Computed values

compound & symmetry & system & expt. & theory & remark & result \\
\hline
C$_{12}$H$_{20}$MnN$_6$O$_8$S$_2$ & C2/m, monoclinic & - & - & r²SCAN+rVV10 & - & field gradient Vzz (Mn) -2.95 ×10²¹ V/m²; field gradient's asymmetry (Mn) 0.04; quadrupole coupling size (Mn) 23.5 MHz; highest NQR line (Mn) 7.05 MHz; field gradient Vzz (S) 20.9 ×10²¹ V/m²; field gradient's asymmetry (S) 0.07 \\
Ba$_{16}$Nb$_5$N$_{19}$ & P$\bar{1}$, triclinic & - & - & r2SCAN & - & elastic constant (C11) 93.8 GPa; elastic constant (C12) 47.8 GPa; elastic constant (C13) 46.2 GPa; elastic constant (C22) 85.1 GPa; elastic constant (C23) 48.4 GPa; elastic constant (C33) 86.6 GPa \\
corundum-type Mg$_4$Ta$_2$O$_9$ & P$\bar{3}$c1, trigonal & - & - & HSE06 & - & theoretical least direct gap 6.03 eV; theoretical band gap with spin-orbit coupling 5.97 eV; density 6.20 g/cm³; energy above competing phases -28 meV/atom \\
monoclinic GaTe & C2/m, monoclinic & - & formation enthalpy -78.8 kJ/mol (298 K, calorimetry) & vdW-DF3-opt2 & - & formation energy -0.32 eV/atom \\
Zr$_{33.33}$O$_{66.67}$ glass & - & Lu$_{\mathrm{Zr}}$, mean over sites, Fermi level at the valence band's top, against hcp Lu and ω-Zr & - & r2SCAN & the same calculation in HSE06 failed its lab check; a learned potential made the glass & formation energy (charge 0) 2.23 eV; formation energy (charge -1) 2.64 eV \\
NiPS$_3$ & C2/m, monoclinic & on the r2SCAN+rVV10 structure & optical gap 1.6 eV (monoclinic) & HSE06 & - & theoretical band gap 2.97 eV \\
TlNpNbO$_6$ & P$\bar{3}$1c, trigonal & - & - & r2SCAN & - & effective density of valence states at 300 K 6.8e+19 per cm³; distance to the next valence band of its spin 0.09 eV; distance to the valence top of the other spin 0.29 eV \\
SrSnS$_2$ & R$\bar{3}$m, rhombohedral & - & - & vdW-DF2 & - & hole mass (harmonic mean over directions) 0.393 m_e \\
SrBiO$_3$ & P2$_1$/c, monoclinic & - & - & r2SCAN & - & theoretical least direct gap 1.44 eV \\
NiPt & I4$_1$/amd, tetragonal & - & - & r2SCAN & - & permittivity at 633 nm (ε1) -18; permittivity at 633 nm (ε2) 25 \\
Sr$_2$InRh$_3$O$_8$ & R3m, rhombohedral & at 300 K & - & r2SCAN & - & cubic forces at classical thermal displacements percent of harmonic 15; four phonon percent of heat carrying phonons scattering 5; tunnelling percent of conductivity 13 \\
YCu12 & I4/mmm & - & - & r2SCAN & - & electrons per atom (filled shells, Y 4d) 2.3; band centre from the Fermi level (filled shells, Y 4d) -2.99 eV; electrons per atom (filled shells, Cu 3d) 9.8; band centre from the Fermi level (filled shells, Cu 3d) -3.11 eV \\
RbTlPSe$_4$ & P2$_1$/m, monoclinic & - & - & r²SCAN+rVV10 & - & electrons per atom (filled shells, Se 4p) 4.5; band centre from the Fermi level (filled shells, Se 4p) -1.89 eV \\
galena (PbS) & - & (210)-oriented surface, outermost layer a half-occupied layer of PbS, subsurface PbS & - & r²SCAN+rVV10 & - & surface energy 0.50 J/m2 \\
RuPtZnAl & F-43m & - & - & r2SCAN & - & mean Bader basin volume (Ru) 18.2 Å³; mean Bader basin volume (Pt) 21.2 Å³; mean Bader basin volume (Zn) 9.9 Å³; mean Bader basin volume (Al) 4.9 Å³ \\
1L PtTe$_2$/Cu(110) & - & - & - & r²SCAN+rVV10 & - & unrelaxed work of separation 1.34 J/m²; spacing 2.40 Å; work function of the contact 4.48 eV \\
CaGaAlSe$_3$Te & P1, triclinic & - & - & PBEsol & - & density 4.358 g/cm³; mean distance to the nearest neighbour 2.502 Å; lattice constant a 6.229 Å; lattice constant b 6.345 Å; lattice constant c 6.351 Å; mean distance from the Ca site to its 4 nearest neighbours 3.001 Å \\
La$_2$Pd$_9$Ga & Cmmm, orthorhombic & - & - & r2SCAN & - & resistivity times mean free path along worst axis 27.4 ×10⁻¹⁶ Ω m² \\
Ba$_2$ScO$_3$F & P4/nmm, tetragonal & -2.4% uniaxial strain along [001] & - & vdW-DF-C09 & - & theoretical smallest direct gap 4.019 eV \\
ordered CaZn$_2$In$_{0.5}$Al$_{1.5}$ & P$\bar{4}$m2, tetragonal & - & - & r2SCAN & - & resistivity times mean free path along worst axis 15.0 ×10⁻¹⁶ Ω m² \\
K$_2$NdYS$_4$ & P2/m, monoclinic & - & - & r²SCAN+rVV10 & - & electron effective mass 0.60 m_e \\
CaIr(BO$_3$)$_2$ & R$\bar{3}$, rhombohedral & - & - & r2SCAN & - & Neel temperature 5.3 K; mean field temperature 13 K; Curie Weiss temperature -28 K; magnon bandwidth 13 meV; fastest magnon speed 6.4 km/s; slowest magnon speed 1.9 km/s \\
InSn$_2$Br$_5$ & I4/mcm, tetragonal & conduction-band electrons & - & HSE06 with spin–orbit coupling & - & Seebeck coefficient at 900 K (doping 1e+18 per cm³) -634 μV/K; Seebeck coefficient at 900 K (doping 1e+19 per cm³) -437 μV/K; Seebeck coefficient at 900 K (doping 1e+20 per cm³) -247 μV/K; Seebeck coefficient at 900 K (doping 1e+21 per cm³) -106 μV/K \\
Sc$_3$RhGa$_3$ & C2/m, monoclinic & - & - & r2SCAN & - & reflectance (450 nm) 45 %; reflectance (550 nm) 49 %; reflectance (633 nm) 52 %; reflectance (650 nm) 52 % \\